Calculations on a Mo3Ni/a-Al2O3 stack with r2SCAN with HSE06 band edges (remark: a learned potential made the glass; doubtful) yield a hole barrier of 4.18 eV.
With r2SCAN with HSE06 band edges, we obtain for a crystalline TaZrN2/a-HfSiO4 stack, with 7 O/nm² at the interface (remark: a learned potential made the glass; doubtful) a hole barrier of 4.113 eV.
With r2SCAN with HSE06 band edges, we obtain for an AgOs/a-HfSiO4 stack (remark: a learned potential made the glass; doubtful) a hole barrier of 4.612 eV.
With r2SCAN with hybrid band edges, we obtain for a-Zr0.6Al0.4O1.8/GaN (remark: a learned potential made the glass) a hole barrier of 1.256 eV.
With r2SCAN with HSE06 band edges, we obtain for the W2B/β-Ga2O3(100) contact (remark: this method failed its lab check) a hole barrier of 3.86 eV.
Calculations on cubic CsPbBr3(100) with a cubic Au(100) overlayer with r2SCAN+rVV10 with HSE06 band edges (remark: this method failed a lab check: a barrier's change between two metals on one substrate) yield a hole barrier of 0.349 eV.
Calculations on a crystalline NiW/a-HfSiO4 stack, with 4.5 O/nm² at the interface with r2SCAN with HSE06 band edges (remark: a learned potential made the glass; doubtful) yield a hole barrier of 3.715 eV.
Calculations on a largely disordered LuW/a-Al2O3 stack, with 7 O/nm² at the interface with r2SCAN with HSE06 band edges (remark: a learned potential made the glass; doubtful) yield a hole barrier of 5.081 eV.
Calculations on a Sc3Sr/a-HfO2 stack with r2SCAN with HSE06 band edges (remark: a learned potential made the glass; doubtful) yield a hole barrier of 4.651 eV.
With r2SCAN with HSE06 band edges, we obtain for a Mn3Ni/a-SiO2 stack (remark: a learned potential made the glass; doubtful) a hole barrier of 4.962 eV.
Calculations on a crystalline HfZrN2/a-ZrO2 stack, with 4.5 O/nm² at the interface with r2SCAN with HSE06 band edges (remark: a learned potential made the glass; doubtful) yield a hole barrier of 3.954 eV.
Calculations on cubic CsPbCl3(100) with a hexagonal NbN(10-10) overlayer with r2SCAN+rVV10 with HSE06 band edges (remark: this method failed a lab check: a barrier's change between two metals on one substrate) yield a hole barrier of -0.145 eV.